1. Ir3Sn7 (space group Im-3m): r2SCAN unit cell volume 838.0 Å³, number of atoms in the cell 40, volume per atom 20.95 Å³
2. cubic KRbLiAs (space group F-43m): WC unit-cell volume 507.8 Å³, number of atoms in the cell 16
3. monoclinic Bi2AlScO6 (space group Cm): r2SCAN unit cell volume 264.2 Å³, number of atoms in the cell 20
4. hexagonal CuThSi (space group P6_3/mmc): PBE unit cell volume 121.9 Å³, number of atoms in the cell 6
5. Rb2TeBr4I2 (space group I4/m): SCAN unit cell volume 690.4 Å³, number of atoms in the cell 18
6. orthorhombic Cd3TlO4 (space group Pmn2_1): r2SCAN volume of the conventional unit cell 270.9 Å³, number of atoms in the cell 16
7. In4AlN5 (space group I-4m2): HSE06 unit-cell volume 286.2 Å³, number of atoms in the cell 20
8. monoclinic GaAlO3 (space group C2/c): HSE06 cell volume V (40 atoms) 391.9 Å³
9. monoclinic Th4Si3GeSe4 (space group C2/m): HISS volume of the conventional unit cell 563.9 Å³, number of formula units Z 2
10. Ti2MoIn (space group P4/mmm): r2SCAN unit cell volume (4 atoms) 69.56 Å³, volume per atom 17.39 Å³
11. triclinic W8Ba7RbO32 (space group P1): B3LYP unit cell volume (Z = 1) 851.5 Å³
12. triclinic zinc pyrovanadate (space group P-1): r2SCAN unit cell volume 271.5 Å³, number of atoms in the cell 22